First-principles data

europium hydride chloride (EuHCl) [P4/nmm] by HSE06 -> magnetic moment per formula unit 7.00 μB
barium palladium antimonide BaPd2Sb2 [I4/mmm] by r2SCAN+rVV10 -> magnetic moment per formula unit 0.00 μB
NiZrF6 [R-3] by r2SCAN+U -> magnetic moment per formula unit 0.00 μB
rhenium technetium oxide ReTcO [P63mc] by r²SCAN -> magnetic moment per formula unit 0.00 μB
scandium titanium nitride ScTi5N3 [C2/m] by r²SCAN -> magnetic moment per formula unit 0.00 μB
Mn1 O8 P2 Sr1 [C2/m] by r2SCAN+U -> magnetic moment per formula unit 0.00 μB
lanthanum lutetium chloride La2LuCl9 [P63] by HSE06 -> magnetic moment per formula unit 0.00 μB
strontium palladium selenide Sr4PdSe3 [R-3m] by r2SCANh -> magnetic moment per formula unit 0.00 μB
intermetallic VNi2 [Cmcm] by r²SCAN -> magnetic moment per formula unit 0.00 μB
As1 Cl1 Co2 O4 [P21/m] by r²SCAN -> magnetic moment per formula unit 0.00 μB
tantalum nickel hydride Ta2NiH [Cc] by r²SCAN -> magnetic moment per formula unit 0.00 μB
bismuth iridium sulfide BiIrS [P213] by r2SCAN+rVV10 -> magnetic moment per formula unit 0.00 μB
K2Cu2Cd(CN)6 [C2/m] by PBEsol -> magnetic moment per formula unit 0.00 μB
copper niobium oxide Cu11Nb6O26 [P-1] by r2SCAN+U -> magnetic moment per formula unit 0.00 μB
Ca5 H1 Sb3 [I4/mcm] by HSE06 -> magnetic moment per formula unit 0.00 μB
intermetallic Mn3Co4Zn [R-3m] by GAM (remark: another spin order may be lower) -> magnetic moment per formula unit 15.92 μB
C1 Mn2 Sb1 [P63/mmc] by HSE06 (remark: another spin order may be lower) -> magnetic moment per formula unit 8.09 μB
Sm3ErO6 [Ia-3] by r²SCAN (remark: 4f moments left out) -> magnetic moment per formula unit 0.00 μB
intermetallic NiRuIr2 [Pmmm] by r²SCAN -> magnetic moment per formula unit 0.00 μB
As1 Sb1 Zn1 [P41212] by r²SCAN -> magnetic moment per formula unit 0.00 μB
intermetallic CoPd2Ni [Cmmm] by r²SCAN (remark: another spin order may be lower) -> magnetic moment per formula unit 3.58 μB
LaIrGe2 [Cmcm] by r²SCAN -> magnetic moment per formula unit 0.00 μB
barium molybdenum chloride BaMoCl6 [R-3] by PBEsol -> magnetic moment per formula unit 2.0 μB
yttrium platinum telluride Y2PtTe2 [R-3m] by r²SCAN -> magnetic moment per formula unit 0.00 μB
lanthanum zinc vanadium oxide La2ZnVO6 [R-3] by HSE12 (remark: another spin order may be lower) -> magnetic moment per formula unit 1.0 μB
intermetallic AcAuBi2 [I4/mmm] by r2SCAN+rVV10 -> magnetic moment per formula unit 0.00 μB
B2 C8 Hf4 Nb5 [R-3m] by r²SCAN -> magnetic moment per formula unit 0.00 μB
CaMn2O4 marokite by PBE (remark: in its own antiferromagnetic order) -> magnetic moment per formula unit 0.00 μB
Re1 S1 Se3 W1 [P3m1] by PBE -> magnetic moment per formula unit 0.49 μB
sodium niobium selenide NaNb6Se8 [I-42m] by r²SCAN -> magnetic moment per formula unit 0.00 μB
Ir4GaGe3 [Pm] by PBEsol -> magnetic moment per formula unit 0.00 μB
zinc aluminum sulfide Zn3Al2S6 [R3] by r²SCAN -> magnetic moment per formula unit 0.00 μB